With r2SCAN+rVV10, we obtain for kesterite Ag₂ZnSnTe₄ a lattice vibrational free energy at 50 K of 18 meV atom⁻¹, a lattice vibrational free energy at 100 K of 10 meV atom⁻¹, a lattice vibrational free energy at 200 K of -21 meV atom⁻¹, a lattice vibrational free energy at 298 K of -64 meV atom⁻¹, a lattice vibrational free energy at 600 K of -239 meV atom⁻¹ and a lattice vibrational free energy at 1000 K of -531 meV atom⁻¹. Calculations on Ca2MgF6 in P42/mnm with r2SCAN yield a lattice vibrational free energy at 50 K of 50 meV atom⁻¹, a lattice vibrational free energy at 100 K of 48 meV atom⁻¹, a lattice vibrational free energy at 200 K of 37 meV atom⁻¹, a lattice vibrational free energy at 298 K of 16 meV atom⁻¹, a lattice vibrational free energy at 600 K of -85 meV atom⁻¹ and a lattice vibrational free energy at 1000 K of -277 meV atom⁻¹. Calculations on BaBi₂F₁₂ in P1̄ with r2SCAN+rVV10 yield a lattice vibrational free energy at 50 K of 47 meV atom⁻¹, a lattice vibrational free energy at 100 K of 44 meV atom⁻¹, a lattice vibrational free energy at 200 K of 28 meV atom⁻¹, a lattice vibrational free energy at 298 K of 3 meV atom⁻¹, a lattice vibrational free energy at 600 K of -113 meV atom⁻¹ and a lattice vibrational free energy at 1000 K of -325 meV atom⁻¹. With r2SCAN, we obtain for Co₂FeAl in P4/mmm a lattice vibrational free energy at 50 K of 47 meV atom⁻¹, a lattice vibrational free energy at 100 K of 46 meV atom⁻¹, a lattice vibrational free energy at 200 K of 36 meV atom⁻¹, a lattice vibrational free energy at 298 K of 17 meV atom⁻¹, a lattice vibrational free energy at 600 K of -81 meV atom⁻¹ and a lattice vibrational free energy at 1000 K of -270 meV atom⁻¹. Calculations on GeAsTe in Pnna with r2SCAN+rVV10 yield a lattice vibrational free energy at 50 K of 26 meV atom⁻¹, a lattice vibrational free energy at 100 K of 20 meV atom⁻¹, a lattice vibrational free energy at 200 K of -5 meV atom⁻¹, a lattice vibrational free energy at 298 K of -40 meV atom⁻¹, a lattice vibrational free energy at 600 K of -193 meV atom⁻¹ and a lattice vibrational free energy at 1000 K of -455 meV atom⁻¹. With r2SCAN, we obtain for Ga₂MoO₄(SeO₃)₂ in Pnma a lattice vibrational free energy at 50 K of 72 meV atom⁻¹, a lattice vibrational free energy at 100 K of 71 meV atom⁻¹, a lattice vibrational free energy at 200 K of 62 meV atom⁻¹, a lattice vibrational free energy at 298 K of 45 meV atom⁻¹, a lattice vibrational free energy at 600 K of -39 meV atom⁻¹ and a lattice vibrational free energy at 1000 K of -206 meV atom⁻¹. Calculations on RbTi2(PO4)3 in R-3c with r2SCAN yield a lattice vibrational free energy at 50 K of 89 meV atom⁻¹, a lattice vibrational free energy at 100 K of 88 meV atom⁻¹, a lattice vibrational free energy at 200 K of 80 meV atom⁻¹, a lattice vibrational free energy at 298 K of 65 meV atom⁻¹, a lattice vibrational free energy at 600 K of -11 meV atom⁻¹ and a lattice vibrational free energy at 1000 K of -164 meV atom⁻¹. With r2SCAN, we obtain for ZrTa₂N in P4/nmm a lattice vibrational free energy at 50 K of 43 meV atom⁻¹, a lattice vibrational free energy at 100 K of 40 meV atom⁻¹, a lattice vibrational free energy at 200 K of 24 meV atom⁻¹, a lattice vibrational free energy at 298 K of -1 meV atom⁻¹, a lattice vibrational free energy at 600 K of -119 meV atom⁻¹ and a lattice vibrational free energy at 1000 K of -333 meV atom⁻¹.